First-principles data

Task: estimate the r2SCAN result for the (100) surface plane of Ti3P-type Nb3Si in P42/n (outermost layer Nb, subsurface Si).
Answer: perpendicular relaxation of the outermost niobium atoms away from the slab's central plane -0.26 angstrom

Q: What does rev-vdW-DF2 give for a magnesium substitutional on tin in 1T-tin diselenide in P-3m1 (1 in every 9 substituted)?
A: The calculated E_LUMO − E_HOMO is 0.000 eV.

Task: estimate the r2SCAN result for NdOBr (neodymium oxybromide) in P4/nmm.
Answer: number of electrons in occupied 5d states per Nd atom 1.3, DOS-weighted average of E − E_VBM over occupied Nd 5d states -2.16 eV, number of electrons in occupied 2p states per O atom 4.8, DOS-weighted average of E − E_VBM over occupied O 2p states -1.61 eV, number of electrons in occupied 4p states per Br atom 5.5 and DOS-weighted average of E − E_VBM over occupied Br 4p states -1.37 eV

Task: estimate the r2SCAN + SOC result for Ba8Bi4O17 in P1 (remark: The undoped crystal's own electrons and holes change the coefficient by 10 μV/K or more up to 10¹⁸ per cm³ at 900 K, and the second set's often at heavier doping and lower temperature too. Those values hang on the gap, and on giving electrons and holes the same relaxation time. r2SCAN usually makes a gap too narrow. HSE06 gives these bands a gap of 1.60 eV).
Answer: S (undoped, highest-σ direction, 600 K) -202 μV/K, S (undoped, highest-σ direction, 900 K) -150 μV/K, intrinsic Seebeck coefficient along the second most conductive axis at 600 K -106 μV/K, intrinsic Seebeck coefficient along the second most conductive axis at 900 K -95 μV/K, thermoelectric power of the undoped crystal along its least conducting principal axis at 600 K 624 μV/K and thermoelectric power of the undoped crystal along its least conducting principal axis at 900 K 117 μV/K

Q: What does r2SCAN+rVV10 with HSE06's edges give for Y5ZrN6 in C2/m?
A: The r2SCAN+rVV10 n-type SBH with GaN(10−10) using band edges from HSE06 is 0.80 eV and the Schottky barrier EF − EV at the junction with GaN(10−10) (r2SCAN+rVV10, HSE06-corrected band edges) is 2.44 eV.

Task: estimate the r2SCAN+rVV10 with HSE06 band edges result for Se on S's site in Zn2P2S6 in C2/m (site 8j at 0.25 0.33 0.25, in the growth that favours it most) (remark: further charges may be stable).
Answer: formation energy E_f of the defect with charge +2 for a Fermi level at the top of the valence band 0.35 eV, formation energy E_f of the defect with charge +1 for a Fermi level at the top of the valence band 0.34 eV and formation energy E_f of the defect with charge 0 for a Fermi level at the top of the valence band 0.07 eV

Task: estimate the r2SCAN result for TaRhIrAl in I-4m2.
Answer: number of electrons in occupied 5d states per Ta atom 3.8, tantalum 5d band centre (filled states only, Fermi level at zero) -3.98 eV, number of electrons in occupied 4d states per Rh atom 8.3, rhodium 4d band centre (filled states only, Fermi level at zero) -3.65 eV, number of electrons in occupied 5d states per Ir atom 8.0 and iridium 5d band centre (filled states only, Fermi level at zero) -3.97 eV

Task: estimate the r2SCAN result for Sr3CaIr2O9 in P21/c.
Answer: average Bader volume per Sr atom 16.2 Å^3, average Bader volume per Ca atom 10.5 Å^3, average Bader volume per Ir atom 11.2 Å^3 and average Bader volume per O atom 12.9 Å^3